monoclinic Ag$_{2}$In$_{2}$SiS$_{6}$ (Cc), CB electrons / HSE06 with spin–orbit coupling / Seebeck coefficient at 900 K (doping 1e+18 per cm³) -464 μV/K / Seebeck coefficient at 900 K (doping 1e+19 per cm³) -270 μV/K / Seebeck coefficient at 900 K (doping 1e+20 per cm³) -108 μV/K
monoclinic ordered In$_{0.5}$Al$_{0.5}$F$_{2}$ (C2/c), holes in the valence band / HSE06 with spin–orbit coupling / Seebeck coefficient at 900 K (doping 1e+18 per cm³) 680 μV/K / Seebeck coefficient at 900 K (doping 1e+19 per cm³) 482 μV/K / Seebeck coefficient at 900 K (doping 1e+20 per cm³) 284 μV/K / Seebeck coefficient at 900 K (doping 1e+21 per cm³) 96 μV/K
trigonal SrCd$_{2}$Sb$_{2}$ (P$\bar{3}$m1), CB electrons / HSE06 with spin–orbit coupling / Seebeck coefficient at 900 K (doping 1e+18 per cm³) -189 μV/K / Seebeck coefficient at 900 K (doping 1e+19 per cm³) -282 μV/K / Seebeck coefficient at 900 K (doping 1e+20 per cm³) -136 μV/K
orthorhombic SrAu$_{2}$SnSe$_{4}$ (I222), CB electrons / r²SCAN with spin–orbit coupling (remark: The undoped crystal's own electrons and holes change the coefficient by 10 μV/K or more up to 10¹⁸ per cm³ at 900 K, and the second set's often at heavier doping and lower temperature too. Those values hang on the gap, and on giving electrons and holes the same relaxation time. r2SCAN usually makes a gap too narrow. HSE06 gives these bands a gap of 1.28 eV) / Seebeck coefficient at 900 K (doping 1e+18 per cm³) -486 μV/K / Seebeck coefficient at 900 K (doping 1e+19 per cm³) -465 μV/K / Seebeck coefficient at 900 K (doping 1e+20 per cm³) -279 μV/K / Seebeck coefficient at 900 K (doping 1e+21 per cm³) -118 μV/K